Computed values

[r²SCAN+D3(BJ)] Re2MoS5Te (space group Cm, No. 8): cell volume (Z = 2) = 344.7 Å³
[DFT-PBEsol] ZrTaGaC (space group P-3m1, No. 164): volume of the conventional unit cell (8 atoms) = 121.8 Å³, volume per atom = 15.23 Å³